Computed values

r2SCAN-L gives Th3Si2 [No. 127] a unit-cell volume of 258.3 Å³ and a number of formula units Z of 2.
DFT-PBEsol predicts that Hf3C2 [No. 194] has a cell volume V (10 atoms) of 149.2 Å³.
r2SCAN+D3(BJ)-ATM gives Ba3Lu4O9 [No. 155] a unit-cell volume (hexagonal axes, 48 atoms) of 770.3 Å³.
DFT-PBEsol predicts that LaPrRh6B4 [P6/mmm] has a unit cell volume (Z = 1) of 158.2 Å³ and a volume per atom of 13.18 Å³.
r2SCAN+rVV10 gives WSb2Se5 [No. 149] a cell volume (Z = 4) of 815.7 Å³.
DFT-PBE predicts that cubic CaMoO3 has a volume of the conventional unit cell (5 atoms) of 61.94 Å³.
DFT-PBE gives VCoSi [Pnma] a unit cell volume (Z = 4) of 145.5 Å³ and a volume per atom of 12.12 Å³.
rev-vdW-DF2 gives HfNb2Te6 [C2/m] a unit-cell volume (18 atoms) of 490.8 Å³ and a volume per atom of 27.27 Å³.